DFT results

| compound | symmetry | method | remark | result |
|---|---|---|---|---|
| Mg₃Hf₃Ni₅Pd | Cmm2, No. 35 | PBEsol | - | unit cell volume 369.6 Å³; number of atoms in the cell 24 |
| BaAg₂Sn₂ | I4/mmm, No. 139 | r²SCAN+SOC | - | unit cell volume (Z = 2) 270.0 Å³; volume per atom 27.00 Å³ |
| Zr4Sb3 | I-43d | r²SCAN+rVV10 | - | unit cell volume 638.7 Å³; number of formula units Z 4 |
| Li₂CaTeI₂ | R3m, No. 160 | r²SCAN+rVV10 | - | unit cell volume (hexagonal axes, 18 atoms) 580.7 Å³; volume per atom 32.26 Å³ |
| Ti₄Al | P2₁/m, No. 11 | r2SCAN | - | unit cell volume 168.6 Å³; number of formula units Z 2 |
| Bi₂P₂Te₄I₃Br | Cm, No. 8 | r²SCAN+D3(BJ) | - | unit cell volume (24 atoms) 825.2 Å³; volume per atom 34.39 Å³ |
| In32GeBi30Te | P-43m | r²SCAN+rVV10 | - | unit cell volume (64 atoms) 2399 Å³ |
| Ru₂ZnB | Amm2, No. 38 | r2SCAN | - | unit cell volume (Z = 2) 93.92 Å³; volume per atom 11.74 Å³ |
| Ca2PBr | I41/amd | r2SCAN | - | unit cell volume (Z = 4) 427.7 Å³ |
| cubic perovskite RbHgF₃ | - | r2SCAN | - | unit cell volume (Z = 1) 94.30 Å³ |
| Hf₂ZrRu₃ | P4/mmm, No. 123 | r2SCAN | - | unit cell volume 102.0 Å³; number of atoms in the cell 6; volume per atom 17.00 Å³ |
| La₂YF₃At₆ | Cm, No. 8 | BEEF-vdW | - | unit cell volume 839.1 Å³; number of formula units Z 2 |
| InAl₅P₂BiAs₃ | P1, No. 1 | MACE-MPA-0 (machine-learned potential) | - | unit cell volume 591.0 Å³; number of atoms in the cell 24 |
| HfZr₂TiO₈ | P4̄m2, No. 115 | PET-OMat-S (machine-learned potential) | - | unit cell volume (12 atoms) 133.7 Å³ |
| Cs12Pb11HgBr24Cl12 | C2/m | HSEsol | - | unit cell volume (Z = 2) 4303 Å³; volume per atom 35.86 Å³ |
| KTlCdHfS₄ | I222, No. 23 | r2SCAN | - | unit cell volume (Z = 2) 412.1 Å³ |
| MnP-type CrP | Pnma | LDA | - | unit cell volume 91.81 Å³; number of formula units Z 4 |
| Ga₃SeS₂ | C2/m, No. 12 | PBE+D3(BJ) | - | unit cell volume (24 atoms) 542.5 Å³ |
| Sn₂P₂S₆ | P2₁/c, No. 14 | r2SCAN | - | unit cell volume 481.4 Å³; number of formula units Z 2; volume per atom 24.07 Å³ |
| Ca2ZrO3 | Pm | r2SCAN | - | unit cell volume (Z = 13) 1110 Å³; volume per atom 14.23 Å³ |
| Ru₅Si | Cmmm, No. 65 | PBEsol | - | unit cell volume (Z = 2) 159.2 Å³ |
| CsSrSbBr₆ | P312, No. 149 | r2SCAN | - | unit cell volume (Z = 1) 400.2 Å³; volume per atom 44.46 Å³ |
| Sc3CoNiZn | I4/mmm | HISS | doubtful: the cells may be in different spin or electronic states, so their differences needn't come from the stated change | unit cell volume 391.1 Å³; number of atoms in the cell 24 |
| ScPd | Pm3̄m, No. 221 | r2SCAN | - | unit cell volume 35.83 Å³; number of atoms in the cell 2 |
| Heusler TbAg₂In | - | PBE | - | unit cell volume 345.6 Å³; number of formula units Z 4 |
| Fr2AgBiBr3Cl3 | Fmm2 | optB88-vdW | - | unit cell volume 1366 Å³; number of atoms in the cell 40 |
| Hf₃N₄ | C2/c, No. 15 | r2SCAN | - | unit cell volume 366.8 Å³; number of atoms in the cell 28 |
| RbAgNa₂SeS | Imm2, No. 44 | r²SCAN+SOC | - | unit cell volume 628.9 Å³; number of atoms in the cell 24 |
| Mn₂OSeI₂ | Pmm2, No. 25 | LDA | - | unit cell volume (Z = 1) 139.3 Å³ |
| Bi₃ScO₆ | R3̄, No. 148 | r2SCAN | - | unit cell volume (hexagonal axes, Z = 6) 963.0 Å³; volume per atom 16.05 Å³ |
| Al2Zr2TeSe | P4mm | r2SCAN | - | unit cell volume 132.0 Å³; number of atoms in the cell 6 |
| La₂NiPtP₂ | P6̄m2, No. 187 | r2SCAN | - | unit cell volume 121.7 Å³; number of atoms in the cell 6; volume per atom 20.29 Å³ |